Computed values

AlB2-type titanium diboride by r²SCAN+rVV10 → ρ 4.54 g/cm³, ΔE vs. competing phases -262 meV atom⁻¹, cohesive energy (E_coh) 6.97 eV/atom, DOS(EF) 0.12 per eV per atom; vs measured: density = 4.5 g/cm³ (pore-free), cohesive energy = 435 kcal/mol (298 K)
YThCCl2 (P3m1, trigonal) by r²SCAN+rVV10 → ρ 5.85 g/cm³, ΔE vs. competing phases 31 meV atom⁻¹, cohesive energy (E_coh) 5.96 eV/atom, DOS(EF) 0.42 per eV per atom
SrCuN (P42/mmc, tetragonal) by DFT (r2SCAN) → ρ 5.28 g/cm³, ΔE vs. competing phases 28 meV atom⁻¹, cohesive energy (E_coh) 4.01 eV/atom, DOS(EF) 0.02 per eV per atom
Fe2Ti3Ta2O13 (Pm, monoclinic) by DFT (PBE) → ρ 5.60 g/cm³, ΔE vs. competing phases 65 meV atom⁻¹, cohesive energy (E_coh) 6.65 eV/atom, DOS(EF) 0.19 per eV per atom
RbAu (rubidium auride) (Pm-3m, cubic) by DFT (PBE) → ρ 6.35 g/cm³, ΔE vs. competing phases -13 meV atom⁻¹, cohesive energy (E_coh) 2.18 eV/atom; vs measured: density = 6.78 g/cm³ (CsCl type)
ZrSn2S6 (P21/m) by DFT (r2SCAN) → ρ 3.94 g/cm³, ΔE vs. competing phases 18 meV atom⁻¹, cohesive energy (E_coh) 4.23 eV/atom
Na3MnCl6 (P21/c, monoclinic) by r²SCAN+U → ρ 2.45 g/cm³, ΔE vs. competing phases 17 meV atom⁻¹
Na5Bi4Se9 (C2/m, monoclinic) by DFT (r2SCAN) → ρ 5.77 g/cm³, ΔE vs. competing phases 37 meV atom⁻¹, cohesive energy (E_coh) 2.90 eV/atom, DOS(EF) 0.51 per eV per atom
NaAuTe (Pmma, orthorhombic) by r²SCAN+rVV10 → ρ 6.85 g/cm³, ΔE vs. competing phases 58 meV atom⁻¹, cohesive energy (E_coh) 3.01 eV/atom
geikielite (magnesium titanate) by DFT (PBE) → ρ 3.79 g/cm³, ΔE vs. competing phases -9 meV atom⁻¹, cohesive energy (E_coh) 6.18 eV/atom; vs measured: density = 3.85 g/cm³ (hexagonal, 298 K)
BaPaIr2 (Fm-3m, cubic) by DFT (r2SCAN) → ρ 13.91 g/cm³, cohesive energy (E_coh) 5.77 eV/atom, DOS(EF) 0.86 per eV per atom
CaMgS2 (R-3m, rhombohedral) by DFT (r2SCAN) → ρ 2.63 g/cm³, ΔE vs. competing phases 28 meV atom⁻¹, cohesive energy (E_coh) 4.47 eV/atom